KMnSbSe₃ in P2₁/m | r2SCAN+rVV10 | mean Bader basin volume (K) 21.5 Å³ | mean Bader basin volume (Mn) 14.4 Å³ | mean Bader basin volume (Sb) 23.4 Å³ | mean Bader basin volume (Se) 36.5 Å³
TlBa₂SbO₆ in Fm3̄m | r²SCAN | mean Bader basin volume (Tl) 14.1 Å³ | mean Bader basin volume (Ba) 22.7 Å³ | mean Bader basin volume (Sb) 8.7 Å³ | mean Bader basin volume (O) 13.5 Å³
Y₂Te₄SO₁₄ in P1̄ | r²SCAN | mean Bader basin volume (Y) 12.2 Å³ | mean Bader basin volume (Te) 18.4 Å³ | mean Bader basin volume (S) 3.5 Å³ | mean Bader basin volume (O) 14.4 Å³
K₃V(O₂)₄ in I4̄2m | r²SCAN | mean Bader basin volume (K) 18.8 Å³ | mean Bader basin volume (V) 6.2 Å³ | mean Bader basin volume (O) 13.5 Å³
Hf₅SnGe₂ in I4/mcm | r²SCAN | mean Bader basin volume (Hf) 17.2 Å³ | mean Bader basin volume (Sn) 28.7 Å³ | mean Bader basin volume (Ge) 22.3 Å³
FeRhPt in Cmcm | r²SCAN | mean Bader basin volume (Fe) 10.2 Å³ | mean Bader basin volume (Rh) 15.4 Å³ | mean Bader basin volume (Pt) 16.5 Å³
CeRhAl in Pnma | r²SCAN | mean Bader basin volume (Ce) 20.4 Å³ | mean Bader basin volume (Rh) 27.8 Å³ | mean Bader basin volume (Al) 11.2 Å³
Ti₂Co₂In in Cmmm | r²SCAN | mean Bader basin volume (Ti) 10.8 Å³ | mean Bader basin volume (Co) 15.5 Å³ | mean Bader basin volume (In) 24.7 Å³
Sc₆RuP₂ in P6̄2m | r²SCAN | mean Bader basin volume (Sc) 12.7 Å³ | mean Bader basin volume (Ru) 37.4 Å³ | mean Bader basin volume (P) 29.9 Å³
Sr₉CaSi₆ in I4/m | r²SCAN | mean Bader basin volume (Sr) 23.4 Å³ | mean Bader basin volume (Ca) 16.8 Å³ | mean Bader basin volume (Si) 47.1 Å³
La₂Ni₄In₃ in Cmce | r²SCAN | mean Bader basin volume (La) 22.0 Å³ | mean Bader basin volume (Ni) 16.3 Å³ | mean Bader basin volume (In) 21.4 Å³
C₉H₅BrO₂ in P2₁ | r2SCAN+rVV10 | mean Bader basin volume (C) 9.7 Å³ | mean Bader basin volume (H) 5.9 Å³ | mean Bader basin volume (O) 15.9 Å³ | mean Bader basin volume (Br) 33.2 Å³
Cs₂NiPuO₆ in P3̄m1 | r2SCAN+U | mean Bader basin volume (Cs) 36.0 Å³ | mean Bader basin volume (Ni) 9.1 Å³ | mean Bader basin volume (Pu) 12.8 Å³ | mean Bader basin volume (O) 16.6 Å³
LaPt₂In₃ in P6/mmm | r²SCAN | mean Bader basin volume (La) 23.9 Å³ | mean Bader basin volume (Pt) 24.0 Å³ | mean Bader basin volume (In) 20.5 Å³
VPd₄Pt₃ in Pmmn | r²SCAN | mean Bader basin volume (V) 9.2 Å³ | mean Bader basin volume (Pd) 14.9 Å³ | mean Bader basin volume (Pt) 16.4 Å³
MgFe₃Rh₄ in Pmmm | r²SCAN | mean Bader basin volume (Mg) 4.9 Å³ | mean Bader basin volume (Fe) 10.5 Å³ | mean Bader basin volume (Rh) 18.2 Å³
Gd₂SiO₄(CO₃) in P1̄ | r²SCAN | mean Bader basin volume (Gd) 14.1 Å³ | mean Bader basin volume (Si) 2.8 Å³ | mean Bader basin volume (C) 2.8 Å³ | mean Bader basin volume (O) 13.7 Å³
CoPd₆Cu in P4/mmm | r²SCAN | mean Bader basin volume (Co) 10.9 Å³ | mean Bader basin volume (Pd) 15.2 Å³ | mean Bader basin volume (Cu) 11.3 Å³
Pt₂InSn in Pmmn | r²SCAN | mean Bader basin volume (Pt) 22.7 Å³ | mean Bader basin volume (In) 17.9 Å³ | mean Bader basin volume (Sn) 17.9 Å³
C₁₃H₁₀N₂O₄ in P1̄ | r2SCAN+rVV10 | mean Bader basin volume (C) 10.2 Å³ | mean Bader basin volume (H) 6.1 Å³ | mean Bader basin volume (O) 15.5 Å³ | mean Bader basin volume (N) 7.0 Å³
InOCl in Pmmn | r2SCAN+rVV10 | mean Bader basin volume (In) 12.8 Å³ | mean Bader basin volume (O) 14.0 Å³ | mean Bader basin volume (Cl) 31.3 Å³
Zr₅O₂ in C2/c | r²SCAN | mean Bader basin volume (Zr) 19.8 Å³ | mean Bader basin volume (O) 10.3 Å³
CaPtAl2 in Cmcm | r²SCAN | mean Bader basin volume (Ca) 14.1 Å³ | mean Bader basin volume (Pt) 38.5 Å³ | mean Bader basin volume (Al) 13.7 Å³
Ca5ZnO6 in C2/m | r²SCAN | mean Bader basin volume (Ca) 11.3 Å³ | mean Bader basin volume (Zn) 10.7 Å³ | mean Bader basin volume (O) 14.9 Å³
K2SrMnBr6 in P21/c | r2SCAN+U+rVV10 | mean Bader basin volume (K) 21.8 Å³ | mean Bader basin volume (Sr) 19.1 Å³ | mean Bader basin volume (Mn) 12.3 Å³ | mean Bader basin volume (Br) 40.7 Å³
InMoO4 in P-3m1 | r2SCAN+U | mean Bader basin volume (In) 19.1 Å³ | mean Bader basin volume (Mo) 11.3 Å³ | mean Bader basin volume (O) 18.3 Å³
YRhSn in Pnma | r²SCAN | mean Bader basin volume (Y) 16.0 Å³ | mean Bader basin volume (Rh) 24.1 Å³ | mean Bader basin volume (Sn) 24.2 Å³
Zr4Co3Ru in Pmmm | r²SCAN | mean Bader basin volume (Zr) 14.1 Å³ | mean Bader basin volume (Co) 18.4 Å³ | mean Bader basin volume (Ru) 22.4 Å³
Mg₃ZnSn₃ in Cmmm | r²SCAN | mean Bader basin volume (Mg) 7.5 Å³ | mean Bader basin volume (Zn) 28.5 Å³ | mean Bader basin volume (Sn) 37.5 Å³
Ni₂AgGa in P4/mmm | r²SCAN | mean Bader basin volume (Ni) 11.9 Å³ | mean Bader basin volume (Ag) 15.1 Å³ | mean Bader basin volume (Ga) 12.3 Å³
CaSc₄Pt₅ in P4/mmm | r²SCAN | mean Bader basin volume (Ca) 13.2 Å³ | mean Bader basin volume (Sc) 10.0 Å³ | mean Bader basin volume (Pt) 26.2 Å³
Ba2Zn5In3 in P-4m2 | r²SCAN | mean Bader basin volume (Ba) 27.8 Å³ | mean Bader basin volume (Zn) 21.3 Å³ | mean Bader basin volume (In) 28.6 Å³